Calculated properties

Formula, Space group, Theory, Result
monoclinic Ca3Fe4TiO12, "Cm, No. 8", r2SCAN, cell volume 422.4 Å³; number of formula units Z 2; volume per atom 10.56 Å³
hexagonal GdMgGa, "P-62m, No. 189", r2SCAN, cell volume 206.7 Å³; number of formula units Z 3
P2-NaCoO2, P63/mmc, PET-OMat-S (machine-learned potential), cell volume (Z = 2) 77.20 Å³; volume per atom 9.650 Å³
rhombohedral Be3B2O6, "R3, No. 146", r2SCAN, "cell volume (hexagonal axes, 33 atoms) 233.6 Å³; volume per atom 7.080 Å³"
tetragonal Rb2SrSnS4, "I-42m, No. 121", SevenNet-0+D3(BJ) (machine-learned potential), cell volume (16 atoms) 456.3 Å³
trigonal MgLuPt2Al2, "P-3m1, No. 164", r2SCAN+rVV10, cell volume 104.4 Å³; number of formula units Z 1
trigonal VPtS2Se2, "P-3m1, No. 164", rev-vdW-DF2, cell volume (6 atoms) 116.2 Å³; volume per atom 19.37 Å³
ilmenite-type magnesium metagermanate, "R-3, No. 148", HSE06, cell volume (hexagonal axes) 290.1 Å³; number of atoms in the cell 30; volume per atom 9.671 Å³